Simulation summary

crystal	space group	functional	density of electronic states at ε_F [per eV per atom]
inverse Heusler Fe2RhSi	-	r²SCAN	0.37
MnNi6Sn	P-6m2	r²SCAN	0.84
BaAg2TeSe4	I222, no. 23	r2SCAN+rVV10	0.015
LaAg3Ga2	C2/m	r²SCAN	0.53
Zr2RuGa8	P4/mmm, no. 123	r²SCAN	0.39
Ti2NbAu	P4/mmm, no. 123	r²SCAN	1.00
Hf2Pt4Zn3	C2/m, no. 12	r²SCAN	0.28
Ca2Mg	I4/mmm, no. 139	r²SCAN	0.94
RhGa2Ge	Cmcm	r²SCAN	0.20
Ti2Nb3Ru	P63/mmc, no. 194	r²SCAN	0.55
Sr3Al5	P63/mmc, no. 194	r²SCAN	0.35
BaSr5Zn4	P4/mmm	r²SCAN	0.76